DFT results

a rhombohedral barium bismuthate(112̄0) slab (O termination above O and O, from the bulk band edges) was studied in DFT-HSE06, where its E_vac − E_CBM equals 4.28 eV. Mn2CuAl3 (space group Cmmm) was studied in DFT-r2SCAN, where its atomic volume equals 13.5 Å3/atom. Within DFT-r2SCAN, Nb3GaN (space group Cmcm) is found to have an average interband contribution to Im(ε) in the 800–2500 nm range of 36. Within DFT-r2SCAN, TaO(AsO₄) (space group P4/n, No. 85) is found to have a magnitude of the As quadrupole coupling constant of 33.7 MHz and an As NQR frequency ν_NQR (highest line) of 16.8 MHz. LaMg₂Ga₆ (space group P6/mmm, No. 191) was studied in DFT-r2SCAN, where its plasma frequency ωp equals 3.77 eV, its Fermi velocity vF (rms) equals 5.70 ×10⁵ m/s, its figure of merit ρ0λ equals 20.6 ×10⁻¹⁶ Ω m², its plasma frequency along the direction where it is lowest equals 2.86 eV, its maximum plasma frequency equals 5.12 eV and its resistivity × MFP along the best axis equals 11.4 ×10⁻¹⁶ Ω m². Nb₂NiRu (space group Pmma, No. 51) (superlattice with a 2 + 2 repeat) was studied in DFT-r2SCAN, where its formation enthalpy equals -0.17 eV/atom. Within r²SCAN+rVV10, a neutral Ge-on-Al antisite in YAlGe (space group I4/mmm) (30-atom cell, from the pure elements) is found to have a defect formation enthalpy ΔHf of 0.57 eV. Within DFT-PBEsol, CaZn₂PCl₃ (space group Pm, No. 6) is found to have a me* of 0.26 m0. HgMg₆Te₇ (space group I4̄m2, No. 119) was studied in MACE-MPA-0 (machine-learned potential), where its K0 equals 34 GPa. Within DFT-r2SCAN, Ca2CuIn3 (space group Cm) is found to have a CIELAB lightness of 83, an a* of -2, a CIE 1976 b* coordinate of 5 and a CIE 1976 a,b chroma of 5. Within DFT-HSE06, V₄MoAl (space group P4/mmm, No. 123) (under 4 GPa pressure) (remark: without LO-TO splitting) is found to have a highest optical phonon frequency at Γ of 361 cm-1. PbLu₂Te₄ (space group P2/m, No. 10) was studied in r²SCAN+rVV10, where its me* along b equals 0.27 m0, its electron effective mass m* parallel to the reciprocal axis a* equals 0.49 m0 and its conduction-band effective mass along c equals 0.94 m0. K₂NiFe(CN)₆ (space group Fm3̄m, No. 225) was studied in DFT-r2SCAN, where its Vzz(K) equals 0.00 ×10²¹ V/m², its Vzz(Ni) equals 0.00 ×10²¹ V/m², its Vzz(Fe) equals 0.00 ×10²¹ V/m², its Vzz(C) equals -6.01 ×10²¹ V/m², its (Vxx − Vyy)/Vzz at the C site equals 0.00 and its Vzz(N) equals -5.41 ×10²¹ V/m². The 193Ir Mössbauer spectrum of Ca3Ir2Ga3 (space group Pnma) was studied in DFT-r2SCAN, where its Ir isomer shift relative to Ir metal equals 0.79 mm/s. RaY₂CoO₅ (space group Immm, No. 71) was studied in r²SCAN+U, where its distance to the convex hull equals 0.0 meV atom⁻¹, its ρ equals 7.09 g/cc and its DFT+SOC formation energy equals -3.096 eV/atom. an ordered PbZr₀.₇₅Ti₀.₂₅O₃(100) slab (space group I4mm, No. 107) (Pb₄O₄ termination above Zr₃TiO₈, from the bulk band edges) was studied in DFT-HSE06, where its E_vac − E_CBM equals 2.36 eV. Ga₄HCl₆ (space group Pmn2₁, No. 31) was studied in r²SCAN+rVV10, where its K0 equals 17 GPa. A Te antisite on the Bi site (Te_Bi) in bismuth telluride (Bi₂Te₃) (space group C2/m, No. 12) (4i site at (0.23, 0, 0.69), under the growth conditions most favorable for the defect) was studied in r²SCAN+rVV10 with HSE06 band edges, where its formation energy in the +1 charge state with the Fermi level at the valence band maximum equals 0.06 eV, its formation energy in the 0 charge state with the Fermi level at the valence band maximum equals 0.59 eV and its formation energy in the -1 charge state with the Fermi level at the valence band maximum equals 1.15 eV. Within r²SCAN+rVV10, Rb2TcBrCl5 (space group I4mm) is found to have an antiferromagnetic transition temperature of 17 K, a magnetic transition temperature from mean-field theory (MFT) of 27 K, a Curie–Weiss temperature of -59 K, a magnon energy bandwidth of 7.4 meV, a largest spin-wave velocity of 5.6 km s⁻¹ and a magnon velocity (minimum) of 2.0 km s⁻¹. Within DFT-r2SCAN, Y3Ni4B4C3 (space group I4/mmm) is found to have a resistivity temperature coefficient α at 300 K of 0.45 % per K, a specific electrical resistance at 77 K of 3.0 μΩ cm, a ρ_wire (8 nm, 300 K, best of three axes) of 44 μΩ cm, a current-weighted electron mean free path at 300 K of 7.0 nm, a Drude scattering time τ at 300 K of 14 fs and a Wiedemann–Franz estimate of κe at T = 300 K of 22 W m⁻¹ K⁻¹. Ca₂Pd₄Sn₃As (space group P4̄m2, No. 115) was studied in DFT-r2SCAN, where its Pd 4d electron count per atom (filled states) equals 9.4, its occupied Pd 4d band center relative to the Fermi level equals -3.40 eV, its Sn 5s electron count per atom (filled states) equals 1.5, its occupied Sn 5s band center relative to the Fermi level equals -7.64 eV, its Sn 5p electron count per atom (filled states) equals 2.9 and its occupied Sn 5p band center relative to the Fermi level equals -2.94 eV. Within r²SCAN+rVV10, VB(010) [Cmcm]/MoTe₂(0001) [P6₃/mmc] is found to have a minimum atom–atom distance between film and substrate of 2.62 angstrom and a dipole-induced potential shift at the interface of -0.38 eV. Zn at the Cu position (Zn_Cu) in Cu₂MoO₄ (space group Fddd, No. 70) was studied in DFT-HSE06, where its charge-state transition level (1-/1+) referenced to the VBM equals 1.79 eV and its charge-state transition level (1-/1+) under the CBM equals 0.75 eV. Within PBEsol+D3(BJ), fluorine (F) (space group C2/m, No. 12) (under 1.5 GPa pressure) is found to have an atomic volume of 12.4 Å3/atom.